{"formula": "Rb2K2HgSb2", "sg": "R-3m", "xc": "r²SCAN+rVV10 shifted to the HSE06 gap", "refractive index at 589 nm (across c)": 2.58, "refractive index at 589 nm (along c)": 4.31}
{"formula": "BaBr2F8", "sg": "I-4", "xc": "r²SCAN + SOC", "r2SCAN gap with the coupling [eV]": 3.86}
{"formula": "Na₂CdCl₄", "sg": "Pbam", "xc": "DFT (r2SCAN)", "field gradient Vzz (Na) [×10²¹ V/m²]": 0.42, "field gradient's asymmetry (Na)": 0.83, "quadrupole coupling size (Na) [MHz]": 1.06, "highest NQR line (Na) [MHz]": 0.586, "field gradient Vzz (Cd) [×10²¹ V/m²]": -4.02, "field gradient's asymmetry (Cd)": 0.59}
{"formula": "HfMoSi(001) surface", "sg": "Pnma", "xc": "DFT (r2SCAN)", "surface energy [J/m²]": 2.6}
{"formula": "AlAsO₄ (aluminum orthoarsenate)", "sg": "R3̄", "xc": "G0W0 with spin-orbit coupling", "computed band gap [eV]": 5.4}
{"formula": "β-Sn", "sg": "I41/amd", "case": "+1.5% uniaxial strain along [110]", "observed": "unstrained Sn (I41/amd): band gap = 0 eV (a metal, no gap)", "xc": "TPSS", "computed band gap [eV]": 0.0}
{"formula": "NiFe3O6", "sg": "Cmmm", "xc": "DFT (r2SCAN)", "remark": "not the ground state", "formation energy [eV per atom]": -1.3}
{"formula": "RbTeO₄F", "sg": "P1̄", "xc": "HSE06+BSE", "binding energy of the lowest direct exciton [eV]": 4.071, "energy of the lowest bright exciton [eV]": 2.412}
{"formula": "Nb₅Ni", "sg": "Cmmm", "xc": "DFT (r2SCAN)", "interband ε2 (0.5 eV)": 128, "interband ε2 (0.75 eV)": 97, "interband ε2 (1 eV)": 80, "interband ε2 (1.25 eV)": 68, "interband ε2 (1.5 eV)": 57, "interband ε2 (2 eV)": 32}
{"formula": "Hf2CuSi", "sg": "P21/m", "xc": "DFT (r2SCAN)", "states at Fermi level with spin-orbit coupling [per eV per atom]": 0.72, "cohesive energy with spin-orbit coupling [eV/atom]": 5.71}
{"formula": "ZnCO₃(101̄4) (R3̄c) on a La₂Pd₂O₅(111) (P4₂/m) substrate", "xc": "r²SCAN+rVV10", "work of separation [J/m²]": 1.29, "shortest distance across [Å]": 1.99, "interface dipole [eV]": 0.936}
{"formula": "Hg4Se3Te", "sg": "R3m", "case": "-1.2% biaxial strain in the (11-20) plane", "xc": "Stillinger-Weber (force field)", "energy relative to the unstrained cell [meV/atom]": 1.960, "mean in-plane stress, positive in tension [GPa]": -0.893}
{"formula": "ZrNF (zirconium nitride fluoride)", "sg": "P2₁/c", "case": "at 600 kelvin", "xc": "DFT (r2SCAN)", "cubic forces at classical thermal displacements percent of harmonic": 17, "four phonon percent of heat carrying phonons scattering": 12, "tunnelling percent of conductivity": 18}
{"formula": "GdNiO3", "sg": "Pnma", "case": "O migration by the vacancy mechanism, path: the easiest", "xc": "r²SCAN+U on a learned potential's paths", "migration barrier [eV]": 0.89}
{"formula": "La₂HfPd₉", "sg": "P4/mmm", "xc": "DFT (r2SCAN)", "nearest neighbours (Hf–Pd) [Å]": 2.79, "nearest neighbours (Pd–Pd) [Å]": 2.79, "nearest neighbours (La–Pd) [Å]": 2.92}
{"formula": "CaGa₄O₇", "sg": "C2/c", "case": "conduction-band electrons", "xc": "HSE06 + SOC", "Seebeck coefficient at 900 K (doping 1e+18 per cm³) [μV/K]": -511, "Seebeck coefficient at 900 K (doping 1e+19 per cm³) [μV/K]": -315, "Seebeck coefficient at 900 K (doping 1e+20 per cm³) [μV/K]": -138}
{"formula": "K₃AgSe₂", "sg": "R3̄c", "xc": "r²SCAN+rVV10 shifted to the HSE06 gap", "onset of direct absorption at 1 per μm [eV]": 3.52, "computed onset above band gap [eV]": 0.54, "onset of direct absorption at 10 per μm [eV]": 4.00, "direct absorption at 589 nm [per μm]": 0.00, "efficiency of an ideal solar cell 0.5 μm thick by direct absorption [%]": 1.2}
{"formula": "CaRu₂GeP", "sg": "I4mm", "xc": "DFT (r2SCAN)", "mean interband ε2 from 800 to 2500 nm": 15}
{"formula": "ordered ScHf₀.₂₅Zr₀.₇₅N₂", "sg": "R3̄m", "xc": "DFT (r2SCAN)", "shear modulus [GPa]": 176, "Young's modulus [GPa]": 425, "Poisson ratio": 0.20, "density [g/cm³]": 6.63, "hydrostatic bulk modulus [GPa]": 238, "universal anisotropy index": 0.02}
{"formula": "Y2Ti3O7S2", "sg": "Cmc21", "xc": "DFT (r2SCAN)", "formation energy [eV per atom]": -3.2}
{"formula": "LiMnPO₅", "sg": "P1̄", "xc": "DFT (r2SCAN)", "volume [Å³ per atom]": 10}
{"formula": "La3YO6", "sg": "Ia-3", "case": "holes", "xc": "HSE06 + SOC", "Seebeck coefficient at 900 K (doping 1e+18 per cm³) [μV/K]": 764, "Seebeck coefficient at 900 K (doping 1e+19 per cm³) [μV/K]": 565, "Seebeck coefficient at 900 K (doping 1e+20 per cm³) [μV/K]": 369, "Seebeck coefficient at 900 K (doping 1e+21 per cm³) [μV/K]": 186}
{"formula": "PtGeSb", "sg": "P2₁/c", "xc": "DFT (r2SCAN)", "mean Bader basin volume (Pt) [Å³]": 21.6, "mean Bader basin volume (Ge) [Å³]": 17.1, "mean Bader basin volume (Sb) [Å³]": 23.1}
{"formula": "ScMgPt₂Ga₄", "sg": "Amm2", "xc": "DFT (r2SCAN)", "bulk modulus [GPa]": 118}